At the PET-OMAD-S (machine-learned potential) level, ScZrBC₂ [No. 63] shows a volume of the unit cell of 230.6 Å³ and a number of formula units Z of 4.
According to MACE-MPA-0 (machine-learned potential), PdVGe [No. 189] (remark: not the ground state; doubtful: it relaxed to a cell whose proportions differ from the given one's by over 8%) has a conventional cell volume of 134.1 Å³, a number of formula units Z of 3 and a volume per atom of 14.89 Å³.